DFT results

Compound	Symmetry	Method	Direct absorption onset at α = 1 μm⁻¹ [eV]	Calculated E_onset − Eg [eV]	Direct absorption onset at α = 10 μm⁻¹ [eV]	Direct-transition absorption coefficient α(589 nm) [per μm]	Ideal solar cell efficiency for a 0.5 μm thick absorber with direct absorption only [%]
C4H4FN3O	P21/c	r2SCAN+rVV10 shifted to the HSE06 gap	4.50	0.49	4.55	0.00	0.0